DFT results

Crystal & Space group & Case & Functional & Remark & Result \\
\hline
BaZnF$_{4}$ & Cmc2$_{1}$ & CB electrons & r²SCAN+SOC & - & Seebeck coefficient at 900 K and a carrier concentration of 1e+18 cm⁻³ -555 μV/K; Seebeck coefficient at 900 K and a carrier concentration of 1e+19 cm⁻³ -358 μV/K; Seebeck coefficient at 900 K and a carrier concentration of 1e+20 cm⁻³ -173 μV/K \\
Ge$_{3}$TeSe$_{2}$ & P3m1 & CB electrons & r²SCAN+SOC & The undoped crystal's own electrons and holes change the coefficient by 10 μV/K or more up to 10¹⁸ per cm³ at 600 K and up to 10¹⁹ at 900 K, and the second set's often at heavier doping and lower temperature too. Those values hang on the gap, and on giving electrons and holes the same relaxation time. r2SCAN usually makes a gap too narrow. HSE06 gives these bands a gap of 0.55 eV & Seebeck coefficient at 900 K and a carrier concentration of 1e+18 cm⁻³ -108 μV/K; Seebeck coefficient at 900 K and a carrier concentration of 1e+19 cm⁻³ -269 μV/K; Seebeck coefficient at 900 K and a carrier concentration of 1e+20 cm⁻³ -225 μV/K; Seebeck coefficient at 900 K and a carrier concentration of 1e+21 cm⁻³ -121 μV/K \\
Ca$_{5}$Sb$_{3}$F & I4/mcm & positive charge carriers (holes) & HSE06+SOC & - & Seebeck coefficient at 900 K and a carrier concentration of 1e+18 cm⁻³ 387 μV/K; Seebeck coefficient at 900 K and a carrier concentration of 1e+19 cm⁻³ 328 μV/K; Seebeck coefficient at 900 K and a carrier concentration of 1e+20 cm⁻³ 164 μV/K \\
TmCuSn & P63/mmc & holes & r²SCAN+SOC & The undoped crystal's own electrons and holes change the coefficient by 10 μV/K or more up to 10²¹ per cm³ at 300 K, up to 10²¹ at 600 K and up to 10²¹ at 900 K, and the second set's often at heavier doping and lower temperature too. Those values, of which some even have their sign reversed, hang on the overlap, and on giving electrons and holes the same relaxation time. r2SCAN can close a real gap. In the DFT code and without spin-orbit coupling, HSE06 gives these bands no gap & Seebeck coefficient at 900 K and a carrier concentration of 1e+18 cm⁻³ -5 μV/K; Seebeck coefficient at 900 K and a carrier concentration of 1e+19 cm⁻³ -5 μV/K; Seebeck coefficient at 900 K and a carrier concentration of 1e+20 cm⁻³ -5 μV/K; Seebeck coefficient at 900 K and a carrier concentration of 1e+21 cm⁻³ -3 μV/K \\
Hg2Cd2ZnTe5 & I-4m2 & electrons & r²SCAN+SOC & The undoped crystal's own electrons and holes change the coefficient by 10 μV/K or more up to 10¹⁸ per cm³ at 600 K and up to 10¹⁸ at 900 K, and the second set's often at heavier doping and lower temperature too. Those values hang on the gap, and on giving electrons and holes the same relaxation time. r2SCAN usually makes a gap too narrow. HSE06 gives these bands a gap of 0.60 eV & Seebeck coefficient at 900 K and a carrier concentration of 1e+18 cm⁻³ -153 μV/K; Seebeck coefficient at 900 K and a carrier concentration of 1e+19 cm⁻³ -123 μV/K \\
Sr2YAlS5 & Cmc21 & holes & r²SCAN+SOC & - & Seebeck coefficient at 900 K and a carrier concentration of 1e+18 cm⁻³ 715 μV/K; Seebeck coefficient at 900 K and a carrier concentration of 1e+19 cm⁻³ 517 μV/K; Seebeck coefficient at 900 K and a carrier concentration of 1e+20 cm⁻³ 323 μV/K; Seebeck coefficient at 900 K and a carrier concentration of 1e+21 cm⁻³ 159 μV/K \\
ordered CuGaSe$_{0.5}$S$_{1.5}$ & C2 & positive charge carriers (holes) & r²SCAN+SOC & The undoped crystal's own electrons and holes change the coefficient by 10 μV/K or more up to 10¹⁸ per cm³ at 900 K, and the second set's often at heavier doping and lower temperature too. Those values hang on the gap, and on giving electrons and holes the same relaxation time. r2SCAN usually makes a gap too narrow. HSE06 gives these bands a gap of 1.93 eV & Seebeck coefficient at 900 K and a carrier concentration of 1e+18 cm⁻³ 711 μV/K; Seebeck coefficient at 900 K and a carrier concentration of 1e+19 cm⁻³ 540 μV/K; Seebeck coefficient at 900 K and a carrier concentration of 1e+20 cm⁻³ 347 μV/K; Seebeck coefficient at 900 K and a carrier concentration of 1e+21 cm⁻³ 176 μV/K \\
ordered In$_{0.5}$Ga$_{0.5}$As$_{0.5}$P$_{0.5}$ & R3m & positive charge carriers (holes) & HSE06+SOC & - & Seebeck coefficient at 900 K and a carrier concentration of 1e+18 cm⁻³ 332 μV/K; Seebeck coefficient at 900 K and a carrier concentration of 1e+19 cm⁻³ 382 μV/K; Seebeck coefficient at 900 K and a carrier concentration of 1e+20 cm⁻³ 214 μV/K; Seebeck coefficient at 900 K and a carrier concentration of 1e+21 cm⁻³ 86 μV/K \\